Calculated properties

We ran r2SCAN meta-GGA on Li2SrGeS4 (I-42m) and found that its vibrational entropy (50 K) is 18.4 J/(mol K), its vibrational entropy (100 K) is 64.8 J/(mol K), its vibrational entropy (200 K) is 152.8 J/(mol K), its vibrational entropy (298 K) is 219.2 J/(mol K), its vibrational entropy (600 K) is 349.6 J/(mol K) and its vibrational entropy (1000 K) is 449.6 J/(mol K).